TaWAl6 (Cmmm); PET-OMat-S (machine-learned potential); lowest optical-branch frequency at the BZ center (negative for an imaginary mode): 76.08 cm^-1